Simulation summary

[DFT-r2SCAN] Sc3Ni2IrSn3 [P-62m]: enthalpy of formation = -0.7 eV/atom
[DFT-r2SCAN] orthorhombic LiScB₄H₁₆ [Ccc2]: elastic stiffness C11 = 21.3 GPa, elastic stiffness C12 = 7.1 GPa, elastic stiffness C13 = 10.2 GPa, elastic stiffness C22 = 15.2 GPa, elastic stiffness C23 = 5.7 GPa, elastic stiffness C33 = 18.2 GPa
[r²SCAN shifted to the HSE06 gap] rhombohedral ZnGdPO [R3̄m]: theoretical energy difference ΔE (absorption onset minus band gap) = 0.58 eV, absorption threshold for vertical transitions at α = 10 μm⁻¹ = 3.19 eV, direct-transition absorption coefficient α(589 nm) = 0.063 per μm, maximum theoretical PV efficiency for a 0.5-micrometer-thick absorber (direct absorption only) = 10.7 %
[r²SCAN+U] tetragonal Ra₂Cu₂Cm₂Ti₂O₁₁ [P4/mmm]: absolute value of the spin moment μS at the Cu site (SOC included) = 0.57 μ_B
[DFT-r2SCAN] CsKC2 [Pnma]: K quadrupolar coupling constant CQ (absolute value) = 1.77 MHz, highest nuclear quadrupole resonance frequency of potassium = 0.929 MHz, electric field gradient Vzz at C = -6.61 ×10²¹ V/m², carbon electric field gradient (EFG) asymmetry parameter = 0.01
[r²SCAN+rVV10] Ag2HgGeTe4 [I-4], at 300 K: frequency below which phonons contribute 50% of κL = 24 cm⁻¹, frequency below which phonons contribute 90% of κL = 79 cm⁻¹
[DFT-HSE06] triclinic C₂₈H₂₆N₄O₈ [P1̄]: theoretical minimum vertical gap between the valence and conduction bands = 4.25 eV, theoretical band gap including spin-orbit coupling = 4.21 eV
[DFT-r2SCAN] rhombohedral MnTb₇I₁₂ [R3̄]: modulus of rigidity = 13 GPa, E-modulus = 31 GPa